Simulation summary

Task: estimate the GGA-PBE result for BeMg₂TeF₄ (I4̄2d).
Answer: mass density 2.40 g/cc, energy above the lowest-energy combination of other phases 68 meV/atom and cohesion energy 4.42 eV atom⁻¹

Q: What does r2SCAN, averaged at 300 K give for ordered SrMg₁.₂Hg₀.₈P₂ (C2/m)?
A: The average hole effective mass is 0.39 m_e.

Q: What does r²SCAN give for ZnSrF₄ (I4₁/amd)?
A: The heat of formation is -3.35 eV atom⁻¹.

Task: estimate the GGA-PBE result for RbAuS (Cmcm).
Answer: mass density 5.34 g/cc, energy above the lowest-energy combination of other phases -25 meV/atom and cohesion energy 3.07 eV atom⁻¹